First-principles data

At the EAM (force field) level, bcc Au shows a conventional cell volume of 34.51 Å³ and a number of atoms in the cell of 2.
At the r2SCAN+D4 level, trigonal BiCdAsBr2 (P3m1) shows a conventional cell volume (5 atoms) of 154.4 Å³ and a volume per atom of 30.88 Å³.
According to GGA-PBE, trigonal Si3C2Ge (P3m1) has a conventional cell volume of 159.4 Å³, a number of formula units Z of 2 and a volume per atom of 13.28 Å³.
According to GGA-PBEsol, Sr4Ni3As (Pmm2) has a conventional cell volume (8 atoms) of 202.7 Å³.
At the MACE-MPA-0 (machine-learned potential) level, tetragonal BiSeO (I4/mmm) shows a conventional cell volume (12 atoms) of 254.1 Å³.
According to TPSS, osbornite (TiN) has a conventional cell volume (Z = 4) of 76.51 Å³.
According to r2SCAN+rVV10, ZnP2 (Pna21) has a conventional cell volume of 233.5 Å³, a number of formula units Z of 4 and a volume per atom of 19.46 Å³.
According to rSCAN, TiZrO4 (R-3m) has a conventional cell volume (hexagonal axes, 36 atoms) of 363.4 Å³.